DFT results

| compound | symmetry | functional | result |
|---|---|---|---|
| Ti3Co4 | I4/mmm, tetragonal | EAM (force field) | unit cell volume (Z = 2) 191.9 Å³ |
| Pb6CdS7 | I4/mmm, tetragonal | DFT (PBEsol) | unit cell volume 698.1 Å³; number of atoms in the cell 28 |
| P3Sb | Pm | DFT-LDA | unit cell volume 79.25 Å³; number of atoms in the cell 4; volume per atom 19.81 Å³ |
| Sn4ZnSe5 | I4 | DFT (PBEsol) | unit cell volume (20 atoms) 503.6 Å³ |